Simulation summary

r2SCAN run on AcOsSiH (P4/nmm) finished: hull distance = 0.0 meV per atom, cohesive energy = 5.36 eV per atom, D(E_F) = 0.29 per eV per atom, bare electronic specific heat coefficient γ = 2.68 mJ/(mol K²), density ρ = 10 g/cm³, DFT+SOC formation energy = -0.688 eV per atom
r2SCAN run on Sc6Pt2C (No. 14) finished: hull distance = 23 meV per atom, cohesive energy = 5.66 eV per atom, D(E_F) = 0.88 per eV per atom, bare electronic specific heat coefficient γ = 18.54 mJ/(mol K²), density ρ = 6.39 g/cm³, DFT+SOC formation energy = -0.869 eV per atom
PBEsol+DMFT run on Ti2Mo5 (I4/mmm) finished: Sommerfeld coefficient γ = 14.560 mJ/(mol K²)
r2SCAN run on SrGa4 (No. 139) finished: hull distance = 0.0 meV per atom, cohesive energy = 3.11 eV per atom, D(E_F) = 0.18 per eV per atom, bare electronic specific heat coefficient γ = 2.10 mJ/(mol K²), density ρ = 5.82 g/cm³
r2SCAN run on Ti3Au4Zn2 (No. 12) finished: hull distance = 80 meV per atom, cohesive energy = 3.76 eV per atom, D(E_F) = 0.49 per eV per atom, bare electronic specific heat coefficient γ = 10.44 mJ/(mol K²), density ρ = 12.01 g/cm³, DFT+SOC formation energy = -0.376 eV per atom
r²SCAN+rVV10 run on SrAuBi (No. 194) finished: hull distance = 0.0 meV per atom, cohesive energy = 3.60 eV per atom, D(E_F) = 0.04 per eV per atom, bare electronic specific heat coefficient γ = 0.24 mJ/(mol K²), density ρ = 9.33 g/cm³, DFT+SOC formation energy = -0.809 eV per atom
r2SCAN run on SrGaGe (No. 194) finished: vibrational entropy S_vib at T = 50 K = 15.6 J/(mol K), vibrational entropy S_vib at T = 100 K = 45.6 J/(mol K), vibrational entropy S_vib at T = 200 K = 89.1 J/(mol K), vibrational entropy S_vib at T = 298 K = 117.3 J/(mol K), vibrational entropy S_vib at T = 600 K = 168.6 J/(mol K), vibrational entropy S_vib at T = 1000 K = 206.7 J/(mol K)
r2SCAN run on Y5Pd4Al (P4/mmm) finished: hull distance = 36 meV per atom, cohesive energy = 4.86 eV per atom, D(E_F) = 0.54 per eV per atom, bare electronic specific heat coefficient γ = 12.7 mJ/(mol K²), density ρ = 6.81 g/cm³